First-principles data

r2SCAN+rVV10 predicts that NbPt2SeS2Te3 in Cm has a unit cell volume (18 atoms) of 441.4 Å³ and a volume per atom of 24.52 Å³.
rVV10 predicts that monoclinic Ga4SnSe7 in Pc has a unit cell volume of 666.2 Å³, a number of atoms in the cell of 24 and a volume per atom of 27.76 Å³.
MS2 predicts that rock-salt NbC in Fm-3m has a unit cell volume (Z = 4) of 89.07 Å³.
SevenNet-0 (machine-learned potential) predicts that tetragonal NaBiZr2O6 in P4mm has a unit cell volume of 150.0 Å³ and a number of atoms in the cell of 10.
r²SCAN gives monoclinic CoSn3 in P21/m a unit cell volume (8 atoms) of 176.2 Å³.
rev-vdW-DF2 gives trigonal WTa3Se6Te2 in P3m1 a unit cell volume of 275.4 Å³, a number of atoms in the cell of 12 and a volume per atom of 22.95 Å³.
r2SCAN+rVV10 gives r-boron monosulfide in R-3m a unit cell volume (hexagonal axes) of 164.8 Å³ and a number of formula units Z of 6.
r2SCAN+U+rVV10 predicts that trigonal LiCoWCl6 in P321 has a unit cell volume (Z = 2) of 375.7 Å³ and a volume per atom of 20.87 Å³.
r²SCAN gives trigonal Mg3FeInN4 in P3m1 a unit cell volume of 109.4 Å³ and a number of formula units Z of 1.
PET-OMat-S (machine-learned potential) predicts that dhcp iron has a unit cell volume (4 atoms) of 41.55 Å³.
LDA gives rock-salt lanthanum monotelluride in Fm-3m a unit cell volume (8 atoms) of 255.3 Å³.
r²SCAN predicts that Fe7Zn in P4/mmm has a unit cell volume (Z = 1) of 95.68 Å³.
PBEsol predicts that Ti2NbAl5 in Pmmm has a unit cell volume of 126.1 Å³, a number of atoms in the cell of 8 and a volume per atom of 15.76 Å³.
MACE-MPA-0 (machine-learned potential) predicts that hexagonal HfRu5N6 in P-6m2 (remark: doubtful: it relaxed to a cell whose proportions differ from the given one's by over 8%) has a unit cell volume (12 atoms) of 153.5 Å³.
rVV10 gives HfZrN2F2 in P-4m2 a unit cell volume (6 atoms) of 70.73 Å³.
PBEsol gives monoclinic Sn5Se4 in P21/c a unit cell volume of 496.1 Å³ and a number of formula units Z of 2.
r²SCAN predicts that triclinic Na2HgGeTeSSe2 in P1 has a unit cell volume of 218.9 Å³ and a number of atoms in the cell of 8.
r²SCAN gives monoclinic AlSbAs2 in Cm a unit cell volume (Z = 2) of 180.6 Å³.
r²SCAN predicts that LaHTe in P-6m2 has a unit cell volume (3 atoms) of 69.33 Å³.
PBE predicts that tetragonal Ta2Os4IrSiB2 in P4/mbm has a unit cell volume of 259.2 Å³ and a number of atoms in the cell of 20.
PET-OMAD-S (machine-learned potential) gives monoclinic SnSi5C6 in Cm a unit cell volume (24 atoms) of 268.8 Å³.
PET-OMat-S (machine-learned potential) predicts that tetragonal iron trigallide in P42/mnm has a unit cell volume of 257.1 Å³, a number of formula units Z of 4 and a volume per atom of 16.07 Å³.
HSEsol predicts that orthorhombic MgZnSiO4 in Pnma has a unit cell volume (28 atoms) of 287.3 Å³.
HSE06+D3 gives TlTbP2Se6 in P21 a unit cell volume of 493.6 Å³ and a number of atoms in the cell of 20.
r2SCAN+rVV10 predicts that 3R-molybdenum disulfide in R3m has a unit cell volume (hexagonal axes) of 162.3 Å³, a number of formula units Z of 3 and a volume per atom of 18.03 Å³.
r2SCANh predicts that triclinic Hg8Cd7TiTe8S8 in P1 has a unit cell volume of 958.1 Å³, a number of atoms in the cell of 32 and a volume per atom of 29.94 Å³.
HSE06+D3 predicts that HfPtS3Se in Pm has a unit cell volume of 129.5 Å³ and a number of formula units Z of 1.
LDA gives PbF2 in Fm-3m a unit cell volume of 196.2 Å³ and a number of formula units Z of 4.
PBEsol predicts that RuCoIr2Si8 in P4mm has a unit cell volume of 173.2 Å³ and a number of formula units Z of 1.
MACE-MPA-0 (machine-learned potential) predicts that orthorhombic In5AlP5Sb in Pmm2 has a unit cell volume of 322.7 Å³ and a number of atoms in the cell of 12.
HSE06 gives trigonal SrHfTeO6 in P312 a unit cell volume (9 atoms) of 133.2 Å³ and a volume per atom of 14.80 Å³.
rVV10 gives HfZr2Se3Te3 in P3m1 a unit cell volume of 256.9 Å³, a number of formula units Z of 1 and a volume per atom of 28.55 Å³.